Computed values

Compound	Symmetry	System	Theory	Remark	Result
Ba₂MnS₄	I4/mmm, tetragonal	-	r2SCAN+rVV10	-	average imaginary part of the interband relative permittivity (800–2500 nm) 4.5
Bi6ZnO7(PO4)2	C2	Al on Zn's site, in the growth that favours it most	r2SCAN with HSE06 band edges	-	ΔHf (EF = E_VBM + Eg/2) -0.83 eV
La₂(SeO₃)₃	Pnma, orthorhombic	Mg at the La position (Mg_La)	r2SCAN with HSE06 band edges	further charges may be stable	(0/-1) defect level above the top of the valence band 1.11 eV; (0/-1) defect level below the bottom of the conduction band 3.94 eV
Sc₂MgGa₉	P4/mmm, tetragonal	-	DFT (r2SCAN)	-	ε2 at 3 eV excluding the intraband (Drude) term 13; ε2 at 5 eV excluding the intraband (Drude) term 6.3